Computed values

Calculations on orthorhombic barium copper oxide BaCuO2 in Cmcm, No. 63 with LDA+U, by the generalised Bloch theorem yield an E(lowest collinear) − E(spin spiral) via the generalized Bloch theorem of 1.8 meV per magnetic atom and a spin-spiral wavelength λ (generalised Bloch theorem) of 8 angstrom.